Within r²SCAN, NaLiSrSe2 (P3m1) is found to have a volume of the conventional unit cell (Z = 1) of 128.8 Å³ and a volume per atom of 25.77 Å³.
Within B3LYP, PbMg26Se27 (Fm-3m) is found to have a volume of the conventional unit cell of 4646 Å³ and a number of atoms in the cell of 216.
Within PET-MAD-S 1.6 (machine-learned potential), GeSn (P2/c) is found to have a volume of the conventional unit cell of 93.26 Å³ and a number of formula units Z of 2.
F8Zn2Zr (C2/m) was studied in HSE, where its volume of the conventional unit cell equals 287.3 Å³ and its number of formula units Z equals 2.
Within GGA-PBEsol, IrNi4 (I4/mmm) is found to have a volume of the conventional unit cell (Z = 2) of 112.4 Å³.
Co4Nb3V (I4/mmm) was studied in SOGGA, where its volume of the conventional unit cell (16 atoms) equals 206.8 Å³ and its volume per atom equals 12.93 Å³.
Within EAM (force field), AgCu2Ni3 (P3m1) is found to have a volume of the conventional unit cell (6 atoms) of 75.22 Å³.
Within HSE, In2O9RhVZn2 (Cm) is found to have a volume of the conventional unit cell of 340.8 Å³, a number of atoms in the cell of 30 and a volume per atom of 11.36 Å³.
Within r2SCAN+rVV10, MnP-type GePt (Pnma) is found to have a volume of the conventional unit cell of 129.8 Å³ and a number of atoms in the cell of 8.
Cd3In2O6 (R3m) was studied in LDA, where its volume of the conventional unit cell (hexagonal axes) equals 479.3 Å³ and its number of atoms in the cell equals 33.
Al8CrGa2 (C2/m) was studied in r²SCAN, where its volume of the conventional unit cell equals 345.6 Å³, its number of formula units Z equals 2 and its volume per atom equals 15.71 Å³.
GaSTeTl (P3m1) was studied in r2SCAN+D3(BJ), where its volume of the conventional unit cell equals 231.0 Å³, its number of atoms in the cell equals 8 and its volume per atom equals 28.88 Å³.
Within LDA, AsBiGaIn (P3m1) is found to have a volume of the conventional unit cell (Z = 1) of 116.0 Å³.
Within r²SCAN, NbRhSn (F-43m) is found to have a volume of the conventional unit cell (Z = 4) of 234.4 Å³.
CsO8RbSe2Sr (R3m) was studied in GGA-PBEsol, where its volume of the conventional unit cell (hexagonal axes) equals 661.0 Å³ and its number of atoms in the cell equals 39.
F3Lu (Pm-3m) was studied in GGA-PBEsol, where its volume of the conventional unit cell equals 77.65 Å³, its number of formula units Z equals 1 and its volume per atom equals 19.41 Å³.